When GaAl2As2P (space group I-4m2) is calculated with GGA-PBEsol, the C13 is 56.41 GPa, the C33 is 113.3 GPa, the C44 is 55.29 GPa, the Hill-averaged Poisson ratio is 0.262, the Vickers hardness predicted by an empirical model is 6.480 GPa and the polycrystalline P-wave velocity is 5.890 km/s.